Calculated properties

According to r2SCAN, BaRhPtGe2 (space group I-4m2) has an imaginary part of the dielectric constant due to interband transitions at 3 eV of 10 and an imaginary part of the dielectric constant due to interband transitions at 5 eV of 5.9. At the r2SCAN level, Ti6BBi2 (space group P-62m, no. 189) shows an imaginary part of the dielectric constant due to interband transitions at 0.5 eV of 50, an imaginary part of the dielectric constant due to interband transitions at 0.75 eV of 50, an imaginary part of the dielectric constant due to interband transitions at 1 eV of 32, an imaginary part of the dielectric constant due to interband transitions at 1.25 eV of 36, an imaginary part of the dielectric constant due to interband transitions at 1.5 eV of 32 and an imaginary part of the dielectric constant due to interband transitions at 2 eV of 16. According to r2SCAN, Zr2CSe (space group R3m, no. 160) has an imaginary part of the dielectric constant due to interband transitions at 3 eV of 10 and an imaginary part of the dielectric constant due to interband transitions at 5 eV of 9.7. According to r2SCAN, BaMgAuSn2 (space group I-4m2) has an imaginary part of the dielectric constant due to interband transitions at 0.5 eV of 10, an imaginary part of the dielectric constant due to interband transitions at 0.75 eV of 13, an imaginary part of the dielectric constant due to interband transitions at 1 eV of 13, an imaginary part of the dielectric constant due to interband transitions at 1.25 eV of 20, an imaginary part of the dielectric constant due to interband transitions at 1.5 eV of 19 and an imaginary part of the dielectric constant due to interband transitions at 2 eV of 15. At the r2SCAN level, Pd5Ge (space group Cmmm, no. 65) shows an imaginary part of the dielectric constant due to interband transitions at 0.5 eV of 95, an imaginary part of the dielectric constant due to interband transitions at 0.75 eV of 62, an imaginary part of the dielectric constant due to interband transitions at 1 eV of 59, an imaginary part of the dielectric constant due to interband transitions at 1.25 eV of 40, an imaginary part of the dielectric constant due to interband transitions at 1.5 eV of 29 and an imaginary part of the dielectric constant due to interband transitions at 2 eV of 18. At the r2SCAN level, TaMo (space group P21/m, no. 11) shows an imaginary part of the dielectric constant due to interband transitions at 0.5 eV of 62, an imaginary part of the dielectric constant due to interband transitions at 0.75 eV of 41, an imaginary part of the dielectric constant due to interband transitions at 1 eV of 44, an imaginary part of the dielectric constant due to interband transitions at 1.25 eV of 39, an imaginary part of the dielectric constant due to interband transitions at 1.5 eV of 30 and an imaginary part of the dielectric constant due to interband transitions at 2 eV of 24. According to r2SCAN, Sr5Pb3 (space group I4/mcm, no. 140) has an imaginary part of the dielectric constant due to interband transitions at 0.5 eV of 5.3, an imaginary part of the dielectric constant due to interband transitions at 0.75 eV of 8.4, an imaginary part of the dielectric constant due to interband transitions at 1 eV of 9.1, an imaginary part of the dielectric constant due to interband transitions at 1.25 eV of 10, an imaginary part of the dielectric constant due to interband transitions at 1.5 eV of 11 and an imaginary part of the dielectric constant due to interband transitions at 2 eV of 26. At the r2SCAN level, NiPt4Au (space group P4/mmm) shows an imaginary part of the dielectric constant due to interband transitions at 0.5 eV of 123, an imaginary part of the dielectric constant due to interband transitions at 0.75 eV of 75, an imaginary part of the dielectric constant due to interband transitions at 1 eV of 53, an imaginary part of the dielectric constant due to interband transitions at 1.25 eV of 36, an imaginary part of the dielectric constant due to interband transitions at 1.5 eV of 27 and an imaginary part of the dielectric constant due to interband transitions at 2 eV of 18. At the r2SCAN level, NbNi9Ge2 (space group P4/mmm, no. 123) shows an imaginary part of the dielectric constant due to interband transitions at 3 eV of 17 and an imaginary part of the dielectric constant due to interband transitions at 5 eV of 8.8. At the r2SCAN level, UAl (space group Pmma, no. 51) shows an imaginary part of the dielectric constant due to interband transitions at 3 eV of 21 and an imaginary part of the dielectric constant due to interband transitions at 5 eV of 11. According to r2SCAN, Hf2TiN3 (space group I4/mmm, no. 139) has an imaginary part of the dielectric constant due to interband transitions at 3 eV of 2.8 and an imaginary part of the dielectric constant due to interband transitions at 5 eV of 4.0. At the r²SCAN+rVV10 level, BaScAs (space group P4/nmm, no. 129) shows an imaginary part of the dielectric constant due to interband transitions at 3 eV of 5.7 and an imaginary part of the dielectric constant due to interband transitions at 5 eV of 7.4. At the r2SCAN level, Ir2Ga2Si (space group P-3m1) shows an imaginary part of the dielectric constant due to interband transitions at 3 eV of 14 and an imaginary part of the dielectric constant due to interband transitions at 5 eV of 9.7. According to r2SCAN, LaNiGe3 (space group Cmmm) has an imaginary part of the dielectric constant due to interband transitions at 0.5 eV of 36, an imaginary part of the dielectric constant due to interband transitions at 0.75 eV of 32, an imaginary part of the dielectric constant due to interband transitions at 1 eV of 30, an imaginary part of the dielectric constant due to interband transitions at 1.25 eV of 28, an imaginary part of the dielectric constant due to interband transitions at 1.5 eV of 25 and an imaginary part of the dielectric constant due to interband transitions at 2 eV of 20. At the r2SCAN level, BaAu2Zn3 (space group P6/mmm) shows an imaginary part of the dielectric constant due to interband transitions at 0.5 eV of 135, an imaginary part of the dielectric constant due to interband transitions at 0.75 eV of 67, an imaginary part of the dielectric constant due to interband transitions at 1 eV of 41, an imaginary part of the dielectric constant due to interband transitions at 1.25 eV of 24, an imaginary part of the dielectric constant due to interband transitions at 1.5 eV of 21 and an imaginary part of the dielectric constant due to interband transitions at 2 eV of 12. According to r2SCAN, Rh2IrSe6 (space group C2/m, no. 12) has an imaginary part of the dielectric constant due to interband transitions at 0.5 eV of 12, an imaginary part of the dielectric constant due to interband transitions at 0.75 eV of 22, an imaginary part of the dielectric constant due to interband transitions at 1 eV of 14, an imaginary part of the dielectric constant due to interband transitions at 1.25 eV of 16, an imaginary part of the dielectric constant due to interband transitions at 1.5 eV of 15 and an imaginary part of the dielectric constant due to interband transitions at 2 eV of 20.